Simulation summary

cesium lithium sulfate (CsLiSO4) (Pnma), free carriers (electrons) / r2SCAN + spin-orbit coupling / S (600 K, doping 1e+18 cm⁻³): -500 uV/K / S (600 K, doping 1e+19 cm⁻³): -304 uV/K / S (600 K, doping 1e+20 cm⁻³): -128 uV/K
holmium oxychloride (HoOCl) (P4/nmm), free carriers (electrons) / HSE06 / S (600 K, doping 1e+18 cm⁻³): -586 uV/K / S (600 K, doping 1e+19 cm⁻³): -390 uV/K / S (600 K, doping 1e+20 cm⁻³): -207 uV/K / S (600 K, doping 1e+21 cm⁻³): -100 uV/K
aluminum vanadate (AlVO4) (Cmcm), free carriers (electrons) / r2SCAN + spin-orbit coupling / S (600 K, doping 1e+18 cm⁻³): -877 uV/K / S (600 K, doping 1e+19 cm⁻³): -678 uV/K / S (600 K, doping 1e+20 cm⁻³): -480 uV/K / S (600 K, doping 1e+21 cm⁻³): -282 uV/K
PdAs2 (Pa-3), holes / r2SCAN + spin-orbit coupling (remark: The undoped crystal's own electrons and holes change the coefficient by 10 μV/K or more up to 10²¹ per cm³ at 300 K, up to 10²¹ at 600 K and up to 10²¹ at 900 K, and the second set's often at heavier doping and lower temperature too. Those values hang on the overlap, and on giving electrons and holes the same relaxation time. r2SCAN can close a real gap. HSE06 gives these bands no gap) / S (600 K, doping 1e+18 cm⁻³): 21 uV/K / S (600 K, doping 1e+19 cm⁻³): 22 uV/K / S (600 K, doping 1e+20 cm⁻³): 26 uV/K / S (600 K, doping 1e+21 cm⁻³): 53 uV/K
BaCrO4 (Pnma), electrons / HSE06 + spin-orbit coupling (remark: The electrons are so heavy that they may hop rather than move in bands, which the calculation assumes) / S (600 K, doping 1e+18 cm⁻³): -853 uV/K / S (600 K, doping 1e+19 cm⁻³): -655 uV/K / S (600 K, doping 1e+20 cm⁻³): -456 uV/K / S (600 K, doping 1e+21 cm⁻³): -258 uV/K
monoclinic tungsten trioxide (P21/c), free carriers (electrons) / r2SCAN + spin-orbit coupling / S (600 K, doping 1e+18 cm⁻³): -606 uV/K / S (600 K, doping 1e+19 cm⁻³): -408 uV/K / S (600 K, doping 1e+20 cm⁻³): -215 uV/K / S (600 K, doping 1e+21 cm⁻³): -58 uV/K
PS2Se2Y (P-1), free carriers (electrons) / r2SCAN + spin-orbit coupling / S (600 K, doping 1e+18 cm⁻³): -645 uV/K / S (600 K, doping 1e+19 cm⁻³): -447 uV/K / S (600 K, doping 1e+20 cm⁻³): -253 uV/K / S (600 K, doping 1e+21 cm⁻³): -87 uV/K
trigonal selenium (P3121), free carriers (electrons) / HSE06 + spin-orbit coupling / S (600 K, doping 1e+18 cm⁻³): -482 uV/K / S (600 K, doping 1e+19 cm⁻³): -289 uV/K / S (600 K, doping 1e+20 cm⁻³): -135 uV/K / S (600 K, doping 1e+21 cm⁻³): -95 uV/K
C10H16Ag2I4N4 (P-1), hole-type charge carriers / HSE06 + spin-orbit coupling / S (600 K, doping 1e+18 cm⁻³): 672 uV/K / S (600 K, doping 1e+19 cm⁻³): 474 uV/K / S (600 K, doping 1e+20 cm⁻³): 276 uV/K / S (600 K, doping 1e+21 cm⁻³): 79 uV/K
Ca4O5Zn (I4), free carriers (electrons) / r2SCAN + spin-orbit coupling / S (600 K, doping 1e+18 cm⁻³): -478 uV/K / S (600 K, doping 1e+19 cm⁻³): -284 uV/K / S (600 K, doping 1e+20 cm⁻³): -115 uV/K
AgPS4Zn (I-4), hole-type charge carriers / r2SCAN + spin-orbit coupling / S (600 K, doping 1e+18 cm⁻³): 730 uV/K / S (600 K, doping 1e+19 cm⁻³): 532 uV/K / S (600 K, doping 1e+20 cm⁻³): 338 uV/K / S (600 K, doping 1e+21 cm⁻³): 168 uV/K
GaAs (P42/mnm), electrons / HSE06 + spin-orbit coupling / S (600 K, doping 1e+18 cm⁻³): -465 uV/K / S (600 K, doping 1e+19 cm⁻³): -272 uV/K / S (600 K, doping 1e+20 cm⁻³): -115 uV/K
N2ScY (R-3m), free carriers (electrons) / r2SCAN + spin-orbit coupling (remark: The undoped crystal's own electrons and holes change the coefficient by 10 μV/K or more up to 10¹⁸ per cm³ at 600 K and up to 10¹⁹ at 900 K, and the second set's often at heavier doping and lower temperature too. Those values hang on the gap, and on giving electrons and holes the same relaxation time. r2SCAN usually makes a gap too narrow. HSE06 gives these bands a gap of 0.94 eV) / S (600 K, doping 1e+18 cm⁻³): -325 uV/K / S (600 K, doping 1e+19 cm⁻³): -334 uV/K / S (600 K, doping 1e+20 cm⁻³): -158 uV/K / S (600 K, doping 1e+21 cm⁻³): -46 uV/K
Ba2BiInO6 (Fm-3m), electrons / HSE06 + spin-orbit coupling / S (600 K, doping 1e+18 cm⁻³): -341 uV/K / S (600 K, doping 1e+19 cm⁻³): -160 uV/K / S (600 K, doping 1e+20 cm⁻³): -48 uV/K
Cu2MoTe4 (I-42m), hole-type charge carriers / HSE06 + spin-orbit coupling / S (600 K, doping 1e+18 cm⁻³): 551 uV/K / S (600 K, doping 1e+19 cm⁻³): 362 uV/K / S (600 K, doping 1e+20 cm⁻³): 183 uV/K / S (600 K, doping 1e+21 cm⁻³): 74 uV/K
Bi3NbO7 (P-1), free carriers (electrons) / r2SCAN + spin-orbit coupling / S (600 K, doping 1e+18 cm⁻³): -729 uV/K / S (600 K, doping 1e+19 cm⁻³): -531 uV/K / S (600 K, doping 1e+20 cm⁻³): -332 uV/K / S (600 K, doping 1e+21 cm⁻³): -132 uV/K